r²SCAN run on Pt6ZnGa (P4/mmm) finished: interband ε2 averaged over 800–2500 nm = 29
r²SCAN run on Zr2Au2Zn15 (R-3m, #166) finished: interband ε2 averaged over 800–2500 nm = 43
r²SCAN+rVV10 run on Cm2Sb (I4/mmm) finished: interband ε2 averaged over 800–2500 nm = 19
r²SCAN run on La2CuGeN (P21/m) finished: interband ε2 averaged over 800–2500 nm = 14
r²SCAN run on Sc4PdCuGa2 (R-3m) finished: interband ε2 averaged over 800–2500 nm = 21
r²SCAN+rVV10 run on Ba2Sc2Sb2S (I4/mmm, #139) finished: interband ε2 averaged over 800–2500 nm = 9.8
r²SCAN run on Y2NiB10 (Pbam, #55) finished: interband ε2 averaged over 800–2500 nm = 19
r²SCAN run on ZrPt7Si2 (I4/mmm) finished: interband ε2 averaged over 800–2500 nm = 23